Calculated properties

monoclinic B$_2$SF$_4$ (space group C2, No. 5) | HSE06 | computed min. direct gap 6.69 eV
rhombohedral MoTlCl$_6$ (space group R$\bar{3}$m, No. 166) | HSE06 | computed min. direct gap 1.17 eV
tetragonal NiBiSr$_2$O$_6$ (space group I4/m, No. 87) | HSE06 | computed min. direct gap 1.79 eV | computed SOC-corrected band gap 0.86 eV
rhombohedral PNSe (space group R3m, No. 160), NM calculation | r²SCAN+rVV10 | computed min. direct gap 2.04 eV